Simulation summary

Within r2SCAN and r2SCAN+rVV10, monoclinic NbOBr2 [C2, #5] (remark: signs depend on the cell's orientation) is found to have an electronic term of the EO tensor element r22 of -3.62 pm/V, an electronic term of the EO tensor element r12 of 0.23 pm/V, an electronic term of the EO tensor element r32 of 0.31 pm/V, an electronic term of the EO tensor element r43 of 0.40 pm/V, an electronic term of the EO tensor element r52 of -0.14 pm/V and an electronic term of the EO tensor element r41 of -0.16 pm/V. Within DFT (r2SCAN), triclinic Al2BaGeS6 [P1, #1] (remark: signs depend on the cell's orientation) is found to have an electronic term of the EO tensor element r33 of 0.72 pm/V, an electronic term of the EO tensor element r22 of 1.25 pm/V, an electronic term of the EO tensor element r11 of 1.74 pm/V, an electronic term of the EO tensor element r43 of -1.30 pm/V, an electronic term of the EO tensor element r21 of -0.93 pm/V and an electronic term of the EO tensor element r62 of -0.94 pm/V. Within r2SCAN and r2SCAN+rVV10, CdSe [R3m] (remark: signs depend on the cell's orientation) is found to have an electronic term of the EO tensor element r33 of -3.23 pm/V, an electronic term of the EO tensor element r13 of 1.57 pm/V, an electronic term of the EO tensor element r51 of 1.56 pm/V and an electronic term of the EO tensor element r22 of -0.90 pm/V. Within DFT (r2SCAN), trigonal SnB2O3F2 [P31m, #157] (remark: signs depend on the cell's orientation) is found to have an electronic term of the EO tensor element r33 of -0.40 pm/V, an electronic term of the EO tensor element r51 of 0.10 pm/V, an electronic term of the EO tensor element r13 of 0.10 pm/V and an electronic term of the EO tensor element r11 of -0.61 pm/V. Within r2SCAN and r2SCAN+rVV10, orthorhombic InYTe3 [Ama2, #40] (remark: signs depend on the cell's orientation) is found to have an electronic term of the EO tensor element r33 of 3.29 pm/V, an electronic term of the EO tensor element r23 of -1.64 pm/V, an electronic term of the EO tensor element r51 of -2.44 pm/V, an electronic term of the EO tensor element r13 of -2.59 pm/V and an electronic term of the EO tensor element r42 of -1.16 pm/V. Within r2SCAN and r2SCAN+rVV10, monoclinic Au2BaGeSe2S2 [C2, #5] (remark: signs depend on the cell's orientation) is found to have an electronic term of the EO tensor element r61 of 1.39 pm/V, an electronic term of the EO tensor element r63 of -1.72 pm/V, an electronic term of the EO tensor element r43 of -1.73 pm/V, an electronic term of the EO tensor element r32 of -1.59 pm/V, an electronic term of the EO tensor element r22 of 1.57 pm/V and an electronic term of the EO tensor element r52 of -1.41 pm/V. Within DFT (r2SCAN), KBe2(BO3)F2 [R32] (remark: signs depend on the cell's orientation) is found to have an electronic term of the EO tensor element r11 of 0.43 pm/V and an electronic term of the EO tensor element r41 of 0.00 pm/V. Within DFT (r2SCAN), rhombohedral AuAg3S2 [R32, #155] (remark: signs depend on the cell's orientation) is found to have an electronic term of the EO tensor element r11 of -2.19 pm/V and an electronic term of the EO tensor element r41 of 0.00 pm/V.